Calculated properties

r2SCAN+rVV10 shifted to the HSE06 gap predicts that C24H26N4 [P-1, #2] has a direct absorption edge (α = 1 μm⁻¹) of 3.46 eV, a theoretical onset energy in excess of the band gap Eg of 0.03 eV, a direct absorption edge (α = 10 μm⁻¹) of 4.19 eV, an absorption coefficient at 589 nm from direct transitions of 0.00 per μm and a theoretical maximum power conversion efficiency of a 0.5 μm thick solar cell from direct absorption of 0.7 %.
PBEsol gives RbCsPtC2 [P3m1, #156] (remark: doubtful) a total (electronic + ionic) dielectric constant of 14.4.
r2SCAN+U+rVV10 predicts that C7H14MnO12 [P-1, #2] has an average volume per atom of 8.8 A^3/atom.
r2SCAN+U predicts that MgCr3(SO4)6 [R3, #146] has an in-plane (ab) electron effective mass of 18 m₀ and a c-axis electron effective mass of 9.9 m₀.
r2SCAN predicts that Cd5(BO3)3Cl [Cm, #8] has an elastic stiffness C46 of 4.8 GPa.
r2SCAN gives Ca on the Mg site in Mg2NiCu3 [R-3m, #166] (1 in 8) a D(E) averaged from about 0.4 eV below to about 0.4 eV above EF of 0.383 states/eV per atom.
r2SCAN gives Rb2MgHfO4 [Pnnm] a modulus of rigidity of 58 GPa and a Young's modulus (Y) of 146 GPa.
r2SCAN+U gives Ga2Cr4O9 [P-3c1, #165] an average volume of gallium atoms by Bader partitioning of 7.0 Å3, an average volume of chromium atoms by Bader partitioning of 7.7 Å3 and an average volume of oxygen atoms by Bader partitioning of 11.2 Å3.
r2SCAN gives VO(AsO4) [Pna21] a mean Bader effective charge QB of V of 2.41 e, a mean Bader effective charge QB of As of 2.90 e and a mean Bader effective charge QB of O of -1.06 e.
r2SCAN gives Na2FeO3 [P-1, #2] a site-averaged Fe spin moment (incl. induced contributions) of 3.83 μ_B.
r2SCAN with HSE06 band edges predicts that N on the O site in low clinoenstatite magnesium metasilicate (site 4e at 0.39 0.22 0.51) has a number of unpaired electrons in the +1 charge state of 0.00, a number of unpaired electrons in the 0 charge state of 1 and a number of unpaired electrons in the -1 charge state of 0.00.
r2SCAN+rVV10 gives cubic PbF2(110) grown on orthorhombic CaB2O4(001) an interfacial work of separation of 0.51 J/m2, a minimum distance across the interface d_min of 2.30 Å and a dipole-induced potential shift at the interface of -0.36 eV.
r2SCAN+rVV10 gives CsScGeS3 [P21/m, #11] (at 300 K) a median phonon group velocity (heat-carrying modes, minimum-κ direction) of 1.6 km/s and a median heat-carrier lifetime in the least thermally conductive direction of 23 ps.
r2SCAN gives Sc11Ru4 [Fm-3m] a 1D u_rms(Sc) at 0 K of 0.050 Å and a 1D u_rms(Ru) at 0 K of 0.042 Å.
r2SCAN gives Mg2ZnSb2 [P3m1, #156] (remark: signs depend on the cell's orientation) a piezo coefficient d15 of -70.8 pC/N, a piezo coefficient d22 of 6.7 pC/N, a piezo coefficient d31 of 5.9 pC/N and a piezo coefficient d33 of -20.5 pC/N.
r2SCAN predicts that Co4Si [P-1, #2] has a ħω_p of 4.36 eV, a root-mean-square Fermi velocity of 3.31 ×10⁵ m/s, a λ × ρ0 of 13.2 ×10⁻¹⁶ Ω m², a minimum unscreened plasma frequency of 4.23 eV, a plasma frequency along the direction where it is highest of 4.59 eV and a ρλ product along the best axis of 11.6 ×10⁻¹⁶ Ω m².